Computed values

Task: estimate the r2SCAN+rVV10 result for monoclinic La6Sn2BiTe3 [C2/m].
Answer: Bader partial charge averaged over La sites 1.54 e, Bader partial charge averaged over Sn sites -1.79 e, Bader partial charge averaged over Bi sites -1.58 e and Bader partial charge averaged over Te sites -1.36 e

Q: What does r2SCAN meta-GGA give for tetragonal Mg3CuGa12 [P4/mmm]?
A: The Bader partial charge averaged over Mg sites is 1.58 e, the Bader partial charge averaged over Cu sites is -0.05 e and the Bader partial charge averaged over Ga sites is -0.39 e.

Task: estimate the r2SCAN meta-GGA result for hexagonal LaNi2In3 [P6/mmm].
Answer: Bader partial charge averaged over La sites 1.45 e, Bader partial charge averaged over Ni sites -0.58 e and Bader partial charge averaged over In sites -0.10 e

Task: estimate the r2SCAN+rVV10 result for monoclinic CsC4O3SF9 [P21].
Answer: Bader partial charge averaged over Cs sites 0.93 e, Bader partial charge averaged over C sites 1.43 e, Bader partial charge averaged over O sites -1.41 e, Bader partial charge averaged over S sites 3.48 e and Bader partial charge averaged over F sites -0.66 e

Task: estimate the r2SCAN meta-GGA result for Sc6CuSe2 [P-62m].
Answer: Bader partial charge averaged over Sc sites 1.09 e, Bader partial charge averaged over Cu sites -2.95 e and Bader partial charge averaged over Se sites -1.80 e

Q: What does r2SCAN meta-GGA give for cubic CuAlSi [F-43m]?
A: The Bader partial charge averaged over Cu sites is -1.51 e, the Bader partial charge averaged over Al sites is 1.95 e and the Bader partial charge averaged over Si sites is -0.44 e.

Task: estimate the r2SCAN meta-GGA result for Ba2V2O7 [C2/m].
Answer: Bader partial charge averaged over Ba sites 1.68 e, Bader partial charge averaged over V sites 2.26 e and Bader partial charge averaged over O sites -1.12 e

Q: What does r2SCAN+rVV10 give for RbK3Zn4Br12 [R32]?
A: The Bader partial charge averaged over Rb sites is 0.88 e, the Bader partial charge averaged over K sites is 0.85 e, the Bader partial charge averaged over Zn sites is 1.01 e and the Bader partial charge averaged over Br sites is -0.62 e.

Task: estimate the r2SCAN meta-GGA result for hexagonal Lu2TlC [P63/mmc].
Answer: Bader partial charge averaged over Lu sites 1.67 e, Bader partial charge averaged over Tl sites -1.06 e and Bader partial charge averaged over C sites -2.29 e

Q: What does r2SCAN meta-GGA give for triclinic La3PtCu [P-1]?
A: The Bader partial charge averaged over La sites is 1.06 e, the Bader partial charge averaged over Pt sites is -1.86 e and the Bader partial charge averaged over Cu sites is -1.32 e.

Task: estimate the r2SCAN meta-GGA result for orthorhombic PdAl6 [Cmcm].
Answer: Bader partial charge averaged over Pd sites -3.54 e and Bader partial charge averaged over Al sites 0.59 e

Q: What does r2SCAN meta-GGA give for triclinic MgHgP2O7 [P-1]?
A: The Bader partial charge averaged over Mg sites is 1.79 e, the Bader partial charge averaged over Hg sites is 1.24 e, the Bader partial charge averaged over P sites is 3.89 e and the Bader partial charge averaged over O sites is -1.54 e.

Task: estimate the r2SCAN+U result for CaTi2O4 [Pmmn].
Answer: Bader partial charge averaged over Ca sites 1.59 e, Bader partial charge averaged over Ti sites 2.00 e and Bader partial charge averaged over O sites -1.40 e

Q: What does r2SCAN meta-GGA give for triclinic Na3MgHP2O8 [P-1]?
A: The Bader partial charge averaged over Na sites is 0.89 e, the Bader partial charge averaged over Mg sites is 1.79 e, the Bader partial charge averaged over H sites is 0.64 e, the Bader partial charge averaged over P sites is 3.87 e and the Bader partial charge averaged over O sites is -1.61 e.

Q: What does r2SCAN meta-GGA give for tetragonal Ca2IrCu3Ge4 [P-4m2]?
A: The Bader partial charge averaged over Ca sites is 1.42 e, the Bader partial charge averaged over Ir sites is -1.06 e, the Bader partial charge averaged over Cu sites is -0.24 e and the Bader partial charge averaged over Ge sites is -0.26 e.

Task: estimate the r2SCAN meta-GGA result for trigonal Zn3MnS4 [P3m1].
Answer: Bader partial charge averaged over Zn sites 0.97 e, Bader partial charge averaged over Mn sites 1.22 e and Bader partial charge averaged over S sites -1.03 e

Task: estimate the r2SCAN meta-GGA result for ScRh2In [Fm-3m].
Answer: Bader partial charge averaged over Sc sites 1.60 e, Bader partial charge averaged over Rh sites -1.01 e and Bader partial charge averaged over In sites 0.43 e

Q: What does r2SCAN meta-GGA give for Zr3Cu4Si4 [Immm]?
A: The Bader partial charge averaged over Zr sites is 1.53 e, the Bader partial charge averaged over Cu sites is -0.40 e and the Bader partial charge averaged over Si sites is -0.75 e.

Q: What does r2SCAN meta-GGA give for orthorhombic LiMoO2(AsO4) [Pna21]?
A: The Bader partial charge averaged over Li sites is 0.91 e, the Bader partial charge averaged over Mo sites is 2.82 e, the Bader partial charge averaged over As sites is 2.86 e and the Bader partial charge averaged over O sites is -1.10 e.

Q: What does r2SCAN meta-GGA give for tetragonal Hf2ZnSb3 [P-4m2]?
A: The Bader partial charge averaged over Hf sites is 1.46 e, the Bader partial charge averaged over Zn sites is -0.15 e and the Bader partial charge averaged over Sb sites is -0.92 e.

Q: What does r2SCAN meta-GGA give for hexagonal CaY2Zn6 [P6/mmm]?
A: The Bader partial charge averaged over Ca sites is 1.36 e, the Bader partial charge averaged over Y sites is 1.63 e and the Bader partial charge averaged over Zn sites is -0.77 e.

Q: What does r2SCAN meta-GGA give for hexagonal Co6InAs4 [P-6m2]?
A: The Bader partial charge averaged over Co sites is 0.17 e, the Bader partial charge averaged over In sites is 0.83 e and the Bader partial charge averaged over As sites is -0.46 e.

Q: What does r2SCAN meta-GGA give for rhombohedral K2SrCu3F12 [R-3m]?
A: The Bader partial charge averaged over K sites is 0.92 e, the Bader partial charge averaged over Sr sites is 1.74 e, the Bader partial charge averaged over Cu sites is 1.66 e and the Bader partial charge averaged over F sites is -0.71 e.

Task: estimate the r2SCAN+rVV10 result for CsBiIn2Br6 [R3].
Answer: Bader partial charge averaged over Cs sites 0.87 e, Bader partial charge averaged over Bi sites 1.50 e, Bader partial charge averaged over In sites 0.73 e and Bader partial charge averaged over Br sites -0.64 e

Q: What does r2SCAN meta-GGA give for orthorhombic Gd2Ni2Sn [Cmmm]?
A: The Bader partial charge averaged over Gd sites is 1.41 e, the Bader partial charge averaged over Ni sites is -0.93 e and the Bader partial charge averaged over Sn sites is -0.96 e.

Task: estimate the r2SCAN+rVV10 result for orthorhombic ordered Ta0.5Nb0.5WS4 [Pmm2].
Answer: Bader partial charge averaged over Ta sites 1.87 e, Bader partial charge averaged over Nb sites 1.72 e, Bader partial charge averaged over W sites 1.46 e and Bader partial charge averaged over S sites -0.81 e

Task: estimate the r2SCAN meta-GGA result for Na2YScO4 [P2/m].
Answer: Bader partial charge averaged over Na sites 0.86 e, Bader partial charge averaged over Y sites 2.14 e, Bader partial charge averaged over Sc sites 2.06 e and Bader partial charge averaged over O sites -1.48 e

Q: What does r2SCAN meta-GGA give for tetragonal Ti3VZn2 [P4/mmm]?
A: The Bader partial charge averaged over Ti sites is 0.97 e, the Bader partial charge averaged over V sites is -0.65 e and the Bader partial charge averaged over Zn sites is -1.14 e.

Task: estimate the r2SCAN meta-GGA result for cubic NiRuP [F-43m].
Answer: Bader partial charge averaged over Ni sites 0.19 e, Bader partial charge averaged over Ru sites 0.02 e and Bader partial charge averaged over P sites -0.21 e

Q: What does r2SCAN+U give for monoclinic Ce5Zr2O12 [C2/m]?
A: The Bader partial charge averaged over Ce sites is 2.22 e, the Bader partial charge averaged over Zr sites is 2.60 e and the Bader partial charge averaged over O sites is -1.36 e.

Q: What does r2SCAN meta-GGA give for rhombohedral Ba3Bi2O8 [R-3m]?
A: The Bader partial charge averaged over Ba sites is 1.64 e, the Bader partial charge averaged over Bi sites is 2.33 e and the Bader partial charge averaged over O sites is -1.20 e.

Q: What does r2SCAN meta-GGA give for orthorhombic Ca2CoRh4B4 [Fmmm]?
A: The Bader partial charge averaged over Ca sites is 1.40 e, the Bader partial charge averaged over Co sites is -0.16 e, the Bader partial charge averaged over Rh sites is -0.49 e and the Bader partial charge averaged over B sites is -0.17 e.